Computed values

## Heusler Fe2MnSi, +3% biaxial strain in the (001) plane
MACE-MPA-0 (machine-learned potential) results
E(ε) − E(0): 16.80 meV/atom
average of the two in-plane principal stresses (tension taken as positive): 7.970 GPa

## RhAsSe (P2_13, no. 198), +1.5% biaxial strain in the (111) plane, other dimensions held
PET-OMAD-S (machine-learned potential) results
E(ε) − E(0): 7.446 meV/atom
average of the two in-plane principal stresses (tension taken as positive): 4.428 GPa

## ZnCdSe2 (R3m, no. 160), -1% biaxial strain in the (0001) plane
vdW-DF2 results
E(ε) − E(0): 1.533 meV/atom
average of the two in-plane principal stresses (tension taken as positive): -0.884 GPa

## Cu4Ni2Sn3Sb3 (R32), +2% biaxial strain in the (11-20) plane
HSE06 results
remark: doubtful
E(ε) − E(0): 5.133 meV/atom

## Cd5HgS3Te3 (Cm), +1.6% biaxial strain in the (001) plane, other dimensions held
HSE06 results
remark: doubtful: two programs disagree under PBEsol
E(ε) − E(0): 4.778 meV/atom

## Al3AsSb2 (P3m1, no. 156), -2.4% biaxial strain in the (0001) plane, other dimensions held
PBEsol results
E(ε) − E(0): 14.73 meV/atom
average of the two in-plane principal stresses (tension taken as positive): -3.761 GPa

## A15 AuNb3, +1.5% uniaxial strain along [001], other dimensions held
PET-OMat-S (machine-learned potential) results
E(ε) − E(0): 3.349 meV/atom
uniaxial stress (tension positive): 3.942 GPa

## beta-cristobalite-type GeO2 (I-42d, no. 122), +2.4% uniaxial strain along [001]
PBEsol results
E(ε) − E(0): 0.820 meV/atom
uniaxial stress (tension positive): 0.732 GPa

## CaNbVO6 (Cm), +4.5% shear strain between [010] and [100]
PET-OMat-S (machine-learned potential) results
E(ε) − E(0): 3.941 meV/atom
σ_shear: 2.061 GPa

## Al3CuTi2 (P6_3/mmc, no. 194), +3.6% shear strain between [11-20] and [0001]
HSE06 results
remark: doubtful
E(ε) − E(0): 4.989 meV/atom
σ_shear: 2.918 GPa

## NbAg3S2TeSe (Cm, no. 8), +2% biaxial strain in the (001) plane, other dimensions held
vdW-DF3-opt1 results
E(ε) − E(0): 4.530 meV/atom
average of the two in-plane principal stresses (tension taken as positive): 1.303 GPa

## ZnCdSeTe (P3m1, no. 156), -4.5% biaxial strain in the (0001) plane, other dimensions held
Stillinger-Weber (force field) results
E(ε) − E(0): 54.41 meV/atom
average of the two in-plane principal stresses (tension taken as positive): -8.359 GPa

## BaSeBr (Immm, no. 71), -3% uniaxial strain along [010]
LDA results
E(ε) − E(0): 2.136 meV/atom
uniaxial stress (tension positive): -0.645 GPa

## CoMo5Ti2 (Pmmm, no. 47), +1% uniaxial strain along [100]
EAM (force field) results
E(ε) − E(0): 1.110 meV/atom
uniaxial stress (tension positive): 2.272 GPa

## CdHg2ZnTe4 (I-4), -1.6% biaxial strain in the (001) plane
SevenNet-l3i5 (machine-learned potential) results
E(ε) − E(0): 2.002 meV/atom
average of the two in-plane principal stresses (tension taken as positive): -0.579 GPa

## GaS (R3m, no. 160), +3% biaxial strain in the (0001) plane
PET-OMat-S+D3(BJ) (machine-learned potential) results
E(ε) − E(0): 15.60 meV/atom
average of the two in-plane principal stresses (tension taken as positive): 3.670 GPa